formula  symmetry  theory  remark  formation energy [eV per atom]
tetragonal In4NAs2Sb  No. 82  PBEsol  -  -0.01
CaIrO4  Pbcn  r2SCAN  -  -1.65
orthorhombic Sn3Co6MnZr2  No. 71  HSE06  doubtful  -0.40
tetragonal Ga3Ir4Ge  No. 123  r2SCAN  -  -0.28